Computed values

orthorhombic Pb2Sn3S2Se3 (Imm2, orthorhombic) by r2SCAN -> E_f -0.5 eV per atom
tetragonal Ga2S5 (I4/m, tetragonal) by r2SCAN -> E_f -0.4 eV per atom
trigonal CdAuLaAs2 (P3m1, trigonal) by vdW-DF2 -> E_f -0.7 eV per atom
triclinic MnCoBO5 (P-1, triclinic) by r²SCAN+U -> E_f -1.8 eV per atom
rhombohedral Pb8CdB6O18 (R-3, rhombohedral) by r2SCAN -> E_f -1.9 eV per atom
monoclinic BiCaS2Cl (C2/m, monoclinic) by r²SCAN+rVV10 -> E_f -1.5 eV per atom
triclinic Ba2CuMnP4O14 (P1, triclinic) by r²SCAN+U -> E_f -2.7 eV per atom
tetragonal TiCrGeO6 (P42nm, tetragonal) by r²SCAN+U -> E_f -2.4 eV per atom
orthorhombic GaAl3Fe6Re6 (Fmm2, orthorhombic) by PET-OMat-S (machine-learned potential) -> E_f 0.0 eV per atom
LiBiCl4 (I41/a) by r²SCAN+rVV10 -> E_f -1.5 eV per atom
monoclinic Al4CdZnO8 (C2/m, monoclinic) by HSE06 -> E_f -2.5 eV per atom
HfTa3C4 (Pm-3m) by LDA -> E_f -0.8 eV per atom
LaAgI4 (C2/m) by r²SCAN+rVV10 -> E_f -1.2 eV per atom
cubic TcLiF6 (Fm-3m, cubic) by SevenNet-0 (machine-learned potential) -> E_f -2.3 eV per atom
tetragonal TlCuTe2 (P-4m2, tetragonal) by MACE-MPA-0 (machine-learned potential) -> E_f -0.2 eV per atom [measured: TlCuTe2 (phase not stated): formation enthalpy = -72.6 kJ/mol, or -0.188 eV/atom (298 K, EMF)]
orthorhombic AgPt5 (Pmmn, orthorhombic) by r2SCAN -> E_f 0.0 eV per atom